ScInWO6 [P-31c] by HSE06 hybrid DFT -> unit cell volume 214.2 Å³, number of formula units Z 2
Ge2Si3 [Imm2] by GFN1-xTB (tight binding) -> unit cell volume 457.4 Å³, number of formula units Z 4
Li2CaGeO4 [I-42m] by r2SCAN meta-GGA -> unit cell volume 173.4 Å³, number of atoms in the cell 16, volume per atom 10.84 Å³
PbTi2O5 [C2] by MACE-MPA-0 (machine-learned potential) -> unit cell volume 614.6 Å³, number of formula units Z 6
MgZn2Ge3As6 [C2] by r2SCAN meta-GGA -> unit cell volume 557.5 Å³, number of formula units Z 2
Co3PdGe4 [C2/m] by MACE-MPA-0 (machine-learned potential) -> unit cell volume (Z = 2) 222.6 Å³, volume per atom 13.91 Å³
MgYCuAs2 [P3m1] by PET-OMAD-S (machine-learned potential) -> unit cell volume 100.2 Å³, number of atoms in the cell 5
Ir4HgTl3 [P4/mmm] by vdW-DF-cx -> unit cell volume 140.1 Å³, number of formula units Z 1, volume per atom 17.51 Å³
Sn2SiGeO8 [Immm] by MACE-MPA-0 (machine-learned potential) -> unit cell volume (24 atoms) 255.6 Å³
TaNb3In2C2 [P3m1] by r2SCAN meta-GGA -> unit cell volume 126.0 Å³, number of atoms in the cell 8
MgZrO3 [R-3c] by MACE-MPA-0+D3(BJ) (machine-learned potential) -> unit cell volume (hexagonal axes) 367.1 Å³, number of atoms in the cell 30
Be2Ge2P3As [C2] by HSE06 hybrid DFT -> unit cell volume (16 atoms) 286.9 Å³, volume per atom 17.93 Å³
BaCaV2O6 [P4/mmm] by DFT (PBE) -> unit cell volume 117.4 Å³, number of formula units Z 1, volume per atom 11.74 Å³
Au8In [C2/m] by DFT (PBEsol) -> unit cell volume 313.4 Å³, number of formula units Z 2
SnZn4SSe4 [C2/m] by DFT (PBEsol) -> unit cell volume 387.8 Å³, number of atoms in the cell 20, volume per atom 19.39 Å³
Na2TiCrS4 [P2/m] by r2SCAN meta-GGA -> unit cell volume (8 atoms) 146.5 Å³